Calculated properties

gehlenite (Ca₂Al₂SiO₇); r2SCAN meta-GGA; electron effective mass in the ab plane: 0.46 m_0; electron effective mass along the c axis: 0.52 m_0
sodium lead yttrium chloride (NaPbYCl₆) in P3̄1c; r2SCAN+rVV10; electron effective mass in the ab plane: 1.7 m_0; electron effective mass along the c axis: 0.95 m_0
K₇O₂Cl₃ in I4/mmm; r2SCAN+rVV10; electron effective mass in the ab plane: 0.48 m_0; electron effective mass along the c axis: 0.58 m_0
C19H12INO in P21; r2SCAN+rVV10; electron m* (∥ a): 3.5 m_0; electron effective mass along b: 9.8 m_0
Ca₃TeO₆ in R3̄; r2SCAN meta-GGA; electron effective mass in the ab plane: 0.61 m_0; electron effective mass along the c axis: 0.50 m_0
thallium nickel bromide (Tl₂NiBr₅) in I4mm; r2SCAN+U+rVV10; electron effective mass in the ab plane: 0.47 m_0; electron effective mass along the c axis: 18 m_0
Mg4NCl5 in C2/m; r2SCAN+rVV10; effective electron mass at 3° to the a* axis: 0.41 m_0; electron mass transverse to that direction: 0.35 m_0
rutile VO₂ in P4₂/mnm; r2SCAN+U; electron effective mass in the ab plane: 0.79 m_0; electron effective mass along the c axis: 1.3 m_0
zinc cobalt tin oxide (ZnCoSnO₄) in Imma; r2SCAN+U; electron effective mass along the c axis: 0.27 m_0; electron effective mass along b: 0.27 m_0; electron m* (∥ a): 0.28 m_0
C₂₀H₁₄Cl₂N₂ in P1̄; r2SCAN+rVV10; electron effective mass at 4° from the a axis: 3.6 m_0; m_e* at 16° from the (010) plane normal: 30 m_0
barium cerium nitride (BaCeN₂) in P6₃/mmc; r2SCAN meta-GGA; electron effective mass in the ab plane: 0.72 m_0; electron effective mass along the c axis: 0.66 m_0
cesium holmium indium bromide (CsHoIn₂Br₆) in R3; r2SCAN+rVV10; electron effective mass in the ab plane: 1.2 m_0; electron effective mass along the c axis: 0.93 m_0